Computed values

With Boltzmann equation in r2SCAN+U, with O's mass set to 64, we obtain for nickel germanate (Fd-3m) (temperature: 300, grain: 50, mass of: O, mass: 64.0) (remark: without scattering by spins) a κ_lat,b(300 K) from r²SCAN+U BTE calculations with the mass of one atomic species changed of 23.68 W/m·K, a r²SCAN+U Boltzmann transport lattice thermal conductivity κ_lat along c at 300 K with one element assigned a different mass of 23.68 W/m·K and a directionally averaged κ_L (300 K, 50 nm grains, r²SCAN+U phonon BTE, one element's mass modified) of 11.81 W/m·K.